First-principles data

Crystal & Space group & Case & Theory & Remark & Result \\
\hline
Al2SiTe & I-42d & - & r²SCAN & - & lattice thermal conductivity along the most conductive direction at 300 K (BTE, r2SCAN) 16.20 W m-1 K-1; isotopically pure average lattice thermal conductivity at 300 K (r2SCAN, BTE) 16.55 W m-1 K-1; proportion of heat-carrying phonon scattering due to four-phonon interactions in an r2SCAN BTE calculation at 300 K 7.7 %; phonon MFP at 50% of cumulative κL at 300 K from the Boltzmann transport equation with r2SCAN 184.9 nm; lattice contribution to the thermal conductivity along a at 300 K (Boltzmann transport, r2SCAN functional) 16.20 W m-1 K-1; lattice contribution to the thermal conductivity along b at 300 K (Boltzmann transport, r2SCAN meta-GGA) 16.20 W m-1 K-1 \\
orthorhombic O5 Sr1 Ti2 & Pmmn, orthorhombic & - & r²SCAN & - & lattice thermal conductivity along the most conductive direction at 300 K (BTE, r2SCAN) 10.96 W m-1 K-1 \\
monoclinic Cu3 Ga1 In2 S6 & C2, monoclinic & - & r²SCAN & - & lattice thermal conductivity along the most conductive direction at 300 K (BTE, r2SCAN) 7.12 W m-1 K-1 \\
trigonal Mo2 Se3 Te1 & P3m1, trigonal & - & r2SCAN+rVV10 & - & lattice thermal conductivity along the most conductive direction at 300 K (BTE, r2SCAN) 38.58 W m-1 K-1 \\
orthorhombic Be1 S3 Si1 & Pmna, orthorhombic & - & r²SCAN & - & lattice thermal conductivity along the most conductive direction at 300 K (BTE, r2SCAN) 11.51 W m-1 K-1 \\
ZrAt2 & P63/mmc & temperature: 300 & r2SCAN+D4 & - & lattice thermal conductivity along the most conductive direction at 300 K (BTE, r2SCAN) 9.23 W m-1 K-1; isotopically pure average lattice thermal conductivity at 300 K (r2SCAN, BTE) 6.43 W m-1 K-1; proportion of heat-carrying phonon scattering due to four-phonon interactions in an r2SCAN BTE calculation at 300 K 7.3 %; phonon MFP at 50% of cumulative κL at 300 K from the Boltzmann transport equation with r2SCAN 66.8 nm; lattice contribution to the thermal conductivity along a at 300 K (Boltzmann transport, r2SCAN functional) 9.23 W m-1 K-1; lattice contribution to the thermal conductivity along b at 300 K (Boltzmann transport, r2SCAN meta-GGA) 9.23 W m-1 K-1 \\
rhombohedral Al1 As1 Se1 Zn1 & R3m, rhombohedral & temperature: 300 & r2SCAN+rVV10 & - & lattice thermal conductivity along the most conductive direction at 300 K (BTE, r2SCAN) 20.44 W m-1 K-1; isotopically pure average lattice thermal conductivity at 300 K (r2SCAN, BTE) 20.20 W m-1 K-1; proportion of heat-carrying phonon scattering due to four-phonon interactions in an r2SCAN BTE calculation at 300 K 12.9 %; phonon MFP at 50% of cumulative κL at 300 K from the Boltzmann transport equation with r2SCAN 92.6 nm; lattice contribution to the thermal conductivity along a at 300 K (Boltzmann transport, r2SCAN functional) 20.44 W m-1 K-1; lattice contribution to the thermal conductivity along b at 300 K (Boltzmann transport, r2SCAN meta-GGA) 20.44 W m-1 K-1 \\
Y4Al4O11 & P1 & - & r²SCAN & - & lattice thermal conductivity along the most conductive direction at 300 K (BTE, r2SCAN) 10.43 W m-1 K-1 \\
orthorhombic Cd1 Mg2 Se5 Zn2 & Imm2, orthorhombic & - & r2SCAN+rVV10 & - & lattice thermal conductivity along the most conductive direction at 300 K (BTE, r2SCAN) 7.97 W m-1 K-1 \\
Ba3Sr2Co2N4 & P21/c & temperature: 300 & r²SCAN & without scattering by spins & lattice thermal conductivity along the most conductive direction at 300 K (BTE, r2SCAN) 0.94 W m-1 K-1; isotopically pure average lattice thermal conductivity at 300 K (r2SCAN, BTE) 0.81 W m-1 K-1; lattice contribution to the thermal conductivity along a at 300 K (Boltzmann transport, r2SCAN functional) 0.78 W m-1 K-1; lattice contribution to the thermal conductivity along b at 300 K (Boltzmann transport, r2SCAN meta-GGA) 0.71 W m-1 K-1; c-axis lattice thermal conductivity at 300 K from the Boltzmann transport equation with r2SCAN 0.94 W m-1 K-1 \\
CaPo & Fm-3m & - & r²SCAN & - & lattice thermal conductivity along the most conductive direction at 300 K (BTE, r2SCAN) 8.06 W m-1 K-1 \\
2H-SiC & P63mc & - & r²SCAN & - & lattice thermal conductivity along the most conductive direction at 300 K (BTE, r2SCAN) 501.83 W m-1 K-1 \\
Mg8ZnN6 & P63/mcm & - & r²SCAN & - & lattice thermal conductivity along the most conductive direction at 300 K (BTE, r2SCAN) 8.66 W m-1 K-1 \\